{"formula": "RhNbGe", "sg": "F-43m", "case": "free carriers (electrons)", "xc": "HSE06 with spin–orbit coupling", "Seebeck coefficient at 900 K and a carrier concentration of 1e+18 cm⁻³ [μV/K]": -582, "Seebeck coefficient at 900 K and a carrier concentration of 1e+19 cm⁻³ [μV/K]": -386, "Seebeck coefficient at 900 K and a carrier concentration of 1e+20 cm⁻³ [μV/K]": -201, "Seebeck coefficient at 900 K and a carrier concentration of 1e+21 cm⁻³ [μV/K]": -81}
{"formula": "MgPmTlBr6", "sg": "P-31c", "xc": "r2SCAN+rVV10 shifted to the HSE06 gap", "remark": "4f levels left out", "photon energy hν at the 1 per micron onset of direct absorption [eV]": 4.68, "calculated optical absorption onset relative to Eg [eV]": 0.39, "photon energy hν at the 10 per micron onset of direct absorption [eV]": 4.83, "linear absorption coefficient (direct transitions, 589 nm) [per μm]": 0.00, "ideal solar cell efficiency for a 0.5 μm thick absorber with direct absorption only [%]": 0.0}
{"formula": "Li2CN2", "sg": "I4/mmm", "case": "p-type transport", "xc": "HSE06 with spin–orbit coupling", "Seebeck coefficient at 300 K and a carrier concentration of 1e+18 cm⁻³ [μV/K]": 615, "Seebeck coefficient at 300 K and a carrier concentration of 1e+19 cm⁻³ [μV/K]": 417, "Seebeck coefficient at 300 K and a carrier concentration of 1e+20 cm⁻³ [μV/K]": 226, "Seebeck coefficient at 300 K and a carrier concentration of 1e+21 cm⁻³ [μV/K]": 76}
{"formula": "Li3PaI7", "sg": "Cm", "xc": "r2SCAN+rVV10", "energy above the convex hull [meV per atom]": 82, "cohesive energy Ec [eV atom⁻¹]": 3.19, "crystallographic density Dx [g/cm3]": 4.24, "E_form (SOC) [eV atom⁻¹]": -1.186}
{"formula": "Mg2C3", "sg": "Pnnm", "case": "(001) in-plane biaxial strain of -3.6%, no out-of-plane cell relaxation", "xc": "DFT-LDA", "lowest zone-centre optic mode frequency (negative when imaginary) [cm⁻¹]": 87.09, "ε∞ (isotropic average)": 5.682, "zero-frequency electronic refractive index (directional average)": 2.384}
{"formula": "Al2SeSCl2", "sg": "Pm", "case": "-1.2% axial strain in the [010] direction", "xc": "TASK", "mh* (harmonic average over directions) [m_e]": 0.825, "median optical transition energy E_med [eV]": 9.667}
{"formula": "Sc6SbO12", "sg": "R-3", "xc": "r2SCAN meta-GGA", "ρλ product along the least favorable axis [×10⁻¹⁶ Ω m²]": 126, "current spin polarization [%]": -100}
{"formula": "Y2ScInN4", "sg": "Cmmm", "xc": "SevenNet-l3i5 (machine-learned potential)", "lowest zone-centre optic mode frequency (negative when imaginary) [cm⁻¹]": 106.8}